DFT results

Within r2SCANh, Ag2CuRuO4 (P2/m) is found to have a calculated band gap of 1.25 eV.